DFT results

With r²SCAN, we obtain for Mg8Cu [I4/mmm] an interstitial electron count per f.u. of 0.10.
Calculations on NaCu2O2 [Pnma] (at 300 K) with r²SCAN yield a median group velocity vg of the heat carriers in the direction of maximum thermal conductivity of 2.0 km/s and a median heat-carrier lifetime in the most thermally conductive direction of 9.2 ps.
Calculations on γ-Al12Mg17 with r²SCAN yield a zz component of the Al electric-field-gradient tensor in its principal axis system of -0.24 ×10²¹ V/m², a quadrupole asymmetry parameter for aluminum of 0.02, an Al NQCC (absolute value) of 0.838 MHz and a highest nuclear quadrupole resonance frequency of aluminum of 0.251 MHz.
Calculations on monoclinic PuAgKTeSe2 [P21/m] with r2SCAN+rVV10 yield a net magnetization of 0.28 T and a P(EF) of 86 %.
With r²SCAN, we obtain for triclinic Li2Rb2SiO4 [P-1] a bulk modulus of 52 GPa.
With DD-PBE0, we obtain for tetragonal AlNa2H5 [P4/mmm] (+2.4% (110) biaxial strain) a theoretical smallest valence-to-conduction band gap at the same k-point of 4.596 eV and a median photon energy of the optical transitions of 9.543 eV.
Calculations on AgGa2S3I [Cm] with r²SCAN yield a modulus of rigidity (Hill average) of 18.24 GPa, a Hill-averaged Young's modulus of 47.58 GPa, an isotropic Poisson ratio (VRH) of 0.304, a longitudinal wave speed cL in a polycrystal of 3.785 km/s and a S-wave velocity of the polycrystalline material of 2.009 km/s.
Calculations on rhombohedral Ag3SF [R3] with r²SCAN yield a highest infrared-active longitudinal optical mode frequency of 303 1/cm.
With r2SCAN+rVV10, we obtain for FeS2(100) covered by NbP(001) a shortest interatomic distance across the interface of 2.35 angstrom.
With r²SCAN, we obtain for rhombohedral Al3RhHf2 [R-3m] a bulk modulus of 152 GPa.
Calculations on monoclinic Sc4CSe [C2/c] with r²SCAN yield a mean Bader basin volume V_Bader of Sc of 17.3 Å³, a mean Bader basin volume V_Bader of C of 21.8 Å³ and a mean Bader basin volume V_Bader of Se of 30.0 Å³.
Calculations on Cs2CdSnBr6 [Fm-3m] with r2SCAN+rVV10 yield an n-type DOS effective mass of 0.65 m0, an effective density of states in the conduction band at 300 K of 1.3e+19 cm⁻³, an energy separation to the next conduction band of 2.66 eV, a hole effective mass of 0.53 m0, a hole DOS mass mdh of 2.0 m0 and a hole effective density of states (Nv) at 300 K of 7.3e+19 cm⁻³.
Calculations on orthorhombic Co2Fe2Ti3Li2Ge3 [Imm2] with HSE yield a theoretical bandgap of 1.24 eV.
With r2SCAN+rVV10, we obtain for rhombohedral MgK4Cl6 [R-3c] a closest Mg–Cl contact distance of 2.53 angstrom and a closest K–Cl contact distance of 3.03 angstrom.
With r²SCAN, we obtain for cubic NpSc3Ba4O12 [Im-3m] (nonmagnetic calculation) a mass per unit volume of 6.29 g/cm³, a cohesive energy per atom of 6.28 eV atom⁻¹ and a density of states at the Fermi level of 0.463 per eV per atom.
With r²SCAN, we obtain for cubic double perovskite barium zinc tungstate a temperature coefficient of the conduction band edge at 300 K (fixed lattice) of -0.26 meV/K, a zero-point renormalization of the conduction band minimum at fixed lattice parameters of -237 meV and a fixed-lattice ΔE_CBM(300 K) of -276 meV.
Calculations on orthorhombic GaZnAg2Sr [Imm2] with r²SCAN yield a heat of formation of -0.25 eV atom⁻¹.
Calculations on SrAl2O4 [P21] with r²SCAN (remark: signs depend on the cell's orientation) yield a piezoelectric stress coefficient e14 of 0.15 C/m2, a piezoelectric stress coefficient e16 of 0.05 C/m2, a piezoelectric stress coefficient e21 of 0.01 C/m2, a piezoelectric stress coefficient e22 of 0.94 C/m2, a piezoelectric stress coefficient e23 of 0.14 C/m2 and a piezoelectric stress coefficient e25 of 0.12 C/m2.
With rSCAN, we obtain for B7N6As [R3m] a DOS within ~0.4 eV of EF of 0.056 states/eV per atom.
With r²SCAN, we obtain for monoclinic Ag2Pt3Ba8 [C2/m] a resistivity–mean free path product along the worst axis of 60.8 ×10⁻¹⁶ Ω m².
Calculations on monoclinic C3H9ClPb [P21/m] (at p = 4 GPa) with HISS+SOC yield a theoretical smallest valence-to-conduction band gap at the same k-point of 5.831 eV and a harmonic average of the effective mass of holes over crystal directions of 2.975 m0.
With HSE, we obtain for monoclinic Mn2TiP12 [C2/c] a largest absolute integrated magnetization in any Mn atomic sphere of 0.84 Bohr magnetons and a largest absolute integrated magnetization in any Ti atomic sphere of 0.68 Bohr magnetons.
Calculations on orthorhombic In2TlMn3Ti6 [Cmmm] with LDA (remark: doubtful: it includes the strain energy of another functional's geometry) yield a mixing energy relative to Ti2MnIn and Ti2MnTl in the P4/mmm structure of 0.820 meV per atom.
Calculations on monoclinic CrIn2KCl6 [P21/c] with r2SCAN+U+rVV10 shifted to the HSE06 gap yield a theoretical blueshift of the absorption onset from the bandgap of 0.13 eV, a direct absorption coefficient at 589 nm of 0.00 per μm and an ideal solar cell efficiency for a 0.5 μm thick absorber with direct absorption only of 11.5 %.
Calculations on hexagonal GaLaSi [P63/mmc] with r²SCAN yield a DOS at EF of 0.26 per eV per atom.
Calculations on Sr2Pd3Bi4 [Fmmm] with r2SCAN+rVV10 yield a Bi NQCC (absolute value) of 251 MHz and a highest nuclear quadrupole resonance frequency of bismuth of 40.2 MHz.
Calculations on the (Ga(Si) + B(Si)) complex in 4H-silicon carbide with HSE yield a net spin moment at charge 0 of 0 Bohr magnetons, a net spin moment at charge -1 of 1 Bohr magnetons and a net spin moment at charge -2 of 0 Bohr magnetons.
With r2SCAN+rVV10, we obtain for orthorhombic ordered Cs0.25K0.5Li0.25Cl [Cmcm] a closest Li–Cl contact distance of 2.32 angstrom, a closest K–Cl contact distance of 3.03 angstrom and a closest Cs–Cl contact distance of 3.51 angstrom.
With r2SCAN+rVV10, we obtain for monoclinic SrBaSiS4 [P21/m] a Ba RMS displacement per axis at 0 K of 0.042 angstrom, a Sr RMS displacement per axis at 0 K of 0.048 angstrom, a Si RMS displacement per axis at 0 K of 0.049 angstrom and a S RMS displacement per axis at 0 K of 0.058 angstrom.
Calculations on trigonal TaTi2Ba3O9 [P-3m1] with r2SCAN+U yield a closest Ti–O contact distance of 1.98 angstrom, a closest Ta–O contact distance of 2.01 angstrom and a closest Ba–O contact distance of 2.84 angstrom.
Calculations on SrGaBrCl2 [P21/m] with r2SCAN+rVV10 yield an E_above_hull of 146 meV per atom, a cohesive energy per atom of 3.68 eV atom⁻¹ and a mass per unit volume of 3.15 g/cm³.
Calculations on a self-trapped hole polaron in tetragonal Au2BaO4 [I41/a] with r²SCAN (remark: no self-trapped carrier was found) yield a self-trapping energy EST of 0.00 eV.